Computed values

compound, symmetry, theory, result
SnPdCa, "P-62m, #189", r2SCAN meta-GGA, mean Bader basin volume (Ca) 13.8 Å³; mean Bader basin volume (Pd) 26.3 Å³; mean Bader basin volume (Sn) 26.9 Å³
C₁₅H₂₀O₃, "P2₁, #4", r2SCAN+rVV10, mean Bader basin volume (C) 8.9 Å³; mean Bader basin volume (H) 6.8 Å³; mean Bader basin volume (O) 14.9 Å³
Cu₂AgLaF₈, "I-4, #82", r2SCAN+U, mean Bader basin volume (Ag) 18.1 Å³; mean Bader basin volume (La) 17.4 Å³; mean Bader basin volume (Cu) 11.7 Å³; mean Bader basin volume (F) 13.6 Å³
GaInAg, "F-43m, #216", r2SCAN meta-GGA, mean Bader basin volume (Ag) 21.8 Å³; mean Bader basin volume (In) 23.0 Å³; mean Bader basin volume (Ga) 20.8 Å³
ordered SrIn₂.₅Al₁.₅, "P-4m2, #115", r2SCAN meta-GGA, mean Bader basin volume (Sr) 21.6 Å³; mean Bader basin volume (In) 30.8 Å³; mean Bader basin volume (Al) 22.1 Å³
Zn₂AuAg₂, "Immm, #71", r2SCAN meta-GGA, mean Bader basin volume (Ag) 18.0 Å³; mean Bader basin volume (Au) 21.5 Å³; mean Bader basin volume (Zn) 12.8 Å³
Cs₂KRhC₆N₆, "P2₁/c, #14", r2SCAN meta-GGA, mean Bader basin volume (Cs) 40.3 Å³; mean Bader basin volume (K) 21.0 Å³; mean Bader basin volume (Rh) 12.7 Å³; mean Bader basin volume (C) 11.5 Å³; mean Bader basin volume (N) 24.7 Å³
Ta₃S₅, "P1, #1", r2SCAN meta-GGA, mean Bader basin volume (Ta) 13.0 Å³; mean Bader basin volume (S) 21.2 Å³
AlRhMnTi, "I-4m2, #119", r2SCAN meta-GGA, mean Bader basin volume (Ti) 9.9 Å³; mean Bader basin volume (Mn) 14.4 Å³; mean Bader basin volume (Rh) 24.0 Å³; mean Bader basin volume (Al) 9.0 Å³
Np₂K₂Se₅, "Cmce, #64", r2SCAN+rVV10, mean Bader basin volume (K) 21.6 Å³; mean Bader basin volume (Np) 19.8 Å³; mean Bader basin volume (Se) 33.2 Å³
IrRu₂Nb₃, "Cmmm, #65", r2SCAN meta-GGA, mean Bader basin volume (Nb) 13.1 Å³; mean Bader basin volume (Ru) 17.9 Å³; mean Bader basin volume (Ir) 20.1 Å³
Ag₅Si₂Te₇, "Cc, #9", r2SCAN+rVV10, mean Bader basin volume (Ag) 24.6 Å³; mean Bader basin volume (Si) 16.9 Å³; mean Bader basin volume (Te) 37.1 Å³
RhPd₃O₆, "Cmmm, #65", r2SCAN meta-GGA, mean Bader basin volume (Pd) 13.2 Å³; mean Bader basin volume (Rh) 12.7 Å³; mean Bader basin volume (O) 10.1 Å³
Ru₄V₃Ge, "Pmmm, #47", r2SCAN meta-GGA, mean Bader basin volume (V) 9.3 Å³; mean Bader basin volume (Ru) 16.8 Å³; mean Bader basin volume (Ge) 12.3 Å³
AlRh₄Sc₅, "P4/mmm, #123", r2SCAN meta-GGA, mean Bader basin volume (Sc) 10.5 Å³; mean Bader basin volume (Rh) 23.6 Å³; mean Bader basin volume (Al) 23.9 Å³
SnCoSb, "F-43m, #216", r2SCAN meta-GGA, mean Bader basin volume (Co) 14.2 Å³; mean Bader basin volume (Sn) 20.8 Å³; mean Bader basin volume (Sb) 24.1 Å³
ordered MgSe₀.₇₅S₀.₂₅, "Pmn2₁, #31", r2SCAN+rVV10, mean Bader basin volume (Mg) 6.6 Å³; mean Bader basin volume (Se) 44.7 Å³; mean Bader basin volume (S) 40.1 Å³
AuO(OH), P-1, r2SCAN meta-GGA, mean Bader basin volume (Au) 19.6 Å³; mean Bader basin volume (O) 12.9 Å³; mean Bader basin volume (H) 1.2 Å³
Cu₃Pt₄Mn, "I4/mmm, #139", r2SCAN meta-GGA, mean Bader basin volume (Mn) 9.6 Å³; mean Bader basin volume (Pt) 17.4 Å³; mean Bader basin volume (Cu) 10.3 Å³
Ag₆SeSF₂, "P1, #1", r2SCAN meta-GGA, mean Bader basin volume (Ag) 19.1 Å³; mean Bader basin volume (Se) 25.0 Å³; mean Bader basin volume (S) 20.7 Å³; mean Bader basin volume (F) 13.5 Å³
Nb₃Cs₂O₅Cl₇, "C2/c, #15", r2SCAN+rVV10, mean Bader basin volume (Cs) 36.2 Å³; mean Bader basin volume (Nb) 10.0 Å³; mean Bader basin volume (O) 15.3 Å³; mean Bader basin volume (Cl) 31.2 Å³
SbAsTeSe₂, "R3m, #160", r2SCAN+rVV10, mean Bader basin volume (Sb) 22.0 Å³; mean Bader basin volume (As) 19.9 Å³; mean Bader basin volume (Te) 34.7 Å³; mean Bader basin volume (Se) 28.8 Å³
Ga₄CoMg, "Pmma, #51", r2SCAN meta-GGA, mean Bader basin volume (Mg) 6.8 Å³; mean Bader basin volume (Co) 15.0 Å³; mean Bader basin volume (Ga) 18.2 Å³
Zn₄PdMg₅, "P4/mmm, #123", r2SCAN meta-GGA, mean Bader basin volume (Mg) 6.2 Å³; mean Bader basin volume (Pd) 28.0 Å³; mean Bader basin volume (Zn) 27.8 Å³
BiAuSb, "P2₁3, #198", r2SCAN+rVV10, mean Bader basin volume (Au) 24.5 Å³; mean Bader basin volume (Bi) 27.8 Å³; mean Bader basin volume (Sb) 26.8 Å³
La2ZnBi4, P-4m2, r2SCAN+rVV10, mean Bader basin volume (La) 24.1 Å³; mean Bader basin volume (Zn) 18.1 Å³; mean Bader basin volume (Bi) 36.6 Å³
C₃H₁₀NI, "P2₁/m, #11", r2SCAN+rVV10, mean Bader basin volume (C) 9.4 Å³; mean Bader basin volume (H) 5.9 Å³; mean Bader basin volume (N) 9.0 Å³; mean Bader basin volume (I) 54.0 Å³
La₃Ge₅, "P-62c, #190", r2SCAN meta-GGA, mean Bader basin volume (La) 23.7 Å³; mean Bader basin volume (Ge) 25.5 Å³
CuIr₂Nb, "I4/mmm, #139", r2SCAN meta-GGA, mean Bader basin volume (Nb) 11.5 Å³; mean Bader basin volume (Ir) 17.8 Å³; mean Bader basin volume (Cu) 10.7 Å³
BaSr2Fe2O6, I4/mmm, r2SCAN+U, mean Bader basin volume (Ba) 22.7 Å³; mean Bader basin volume (Sr) 16.6 Å³; mean Bader basin volume (Fe) 9.1 Å³; mean Bader basin volume (O) 14.3 Å³
YTlLiBr₅, "C2/c, #15", r2SCAN+rVV10, mean Bader basin volume (Li) 3.9 Å³; mean Bader basin volume (Tl) 33.8 Å³; mean Bader basin volume (Y) 14.7 Å³; mean Bader basin volume (Br) 41.3 Å³
MgCd4O5, I4/m, r2SCAN meta-GGA, mean Bader basin volume (Mg) 5.0 Å³; mean Bader basin volume (Cd) 13.7 Å³; mean Bader basin volume (O) 12.8 Å³